Calculated properties

| crystal | symmetry | theory | work function Φ [eV] |
|---|---|---|---|
| (105) orthorhombic ScTi<sub>4</sub>N<sub>5</sub> surface | #71 | DFT (r2SCAN) | 2.5 |